According to r2SCAN+rVV10, SrYO2Cl (No. 63) has a D_calc of 4.04 g/cm3 and a cohesive energy per atom of 5.91 eV/atom.
According to HSE06, Na4MnFeCl8 (P2/m) has a theoretical HOMO-LUMO energy gap ΔEHL of 4.048 eV and a maximum spin magnetic moment on a single atom of 4.571 μB.
At the PBE level, CeFe4B4 (No. 86) shows an E_f of -0.50 eV/atom.
According to r2SCAN, LaGaO3 (No. 140) (remark: without LO-TO splitting) has a highest optical phonon frequency at Γ of 731 1/cm.
According to linear response in r2SCAN, Y2Zr2TcH6 (I4/mmm) has an electron-phonon mass enhancement parameter λ of 0.24.
According to PBEsol+DMFT at 600 K, paramagnetic, Ca2CoO4 (No. 139) (double counting: following, kelvin: 600) has a DMFT spectral gap in the paramagnetic state of 0.0 eV, a m*/m_band (DMFT) of 3.0, a γ_DMFT per f.u. of 44.8 mJ/(mol K²), a largest long-lived local moment along one axis in paramagnetic DMFT of 1.0 μB and a largest DMFT instantaneous on-site magnetic moment (z component) of 1.59 μB.
At the PBEsol level, HAlO2 (No. 31) (biaxial ε∥ = +3%, (001) plane) shows an electron band mass of 0.38 m_e.
At the r2SCAN level, P-doped ZnTe (10^18.3 cm⁻³) grown at 1000 °C with an anion share of 0.2 shows a log₁₀ of the free-hole density nh in cm⁻³ of 18.30, a log10(compensating charge concentration [cm^-3]) of 13.06, a log10 dopant solubility [cm^-3] of 20.45 and a supersaturation Δμ of -1.11 eV.
According to r2SCAN, CaAg2Si2 (No. 139) has a D_calc of 5.44 g/cm3, an energy above the lowest-energy combination of other phases of 10 meV atom⁻¹, a cohesive energy per atom of 3.73 eV/atom and a density of states at the Fermi level of 0.26 per eV per atom.
According to r2SCAN, RhTl (No. 194) (spin-paired calculation) has a volume per atom of 20.5 A^3/atom.
At the r2SCAN level, K7Nb6SbO21 (Cm) (no spin) shows a volume per atom of 12.8 A^3/atom.
According to r2SCAN+rVV10, LuPdTe (No. 216) has a magnetic moment of 0.00 Bohr magnetons per atom.
According to r2SCAN, Hf2TaC2N (No. 164) has a minimum optical phonon frequency ω_min at the Γ point (imaginary modes negative) of 101.2 1/cm.
At the GW (G0W0 from PBE) level, ordered Sc0.5Al0.5N (No. 156) (+2.4% (0001) biaxial strain, out-of-plane dimension fixed) shows a theoretical min. direct gap of 3.985 eV.
At the MACE-MPA-0 (machine-learned potential) level, Ni3SnIn2 (P-6m2) shows a bulk modulus of 95 GPa.
According to PET-OMat-S (machine-learned potential), β-HgS has a polycrystalline longitudinal sound velocity of 3.127 km/s, a polycrystalline transverse sound velocity of 1.555 km/s and a Debye temperature derived from elastic moduli of 173.2 K. Experimentally, HgS (cinnabar, P3121) has a longitudinal speed of sound of 2.4 km/s and a transverse speed of sound of 1.27 km/s. Experimentally, HgS (phase not stated) has a Debye temperature of 152 K (calorimetric, extrapolated to 0 K).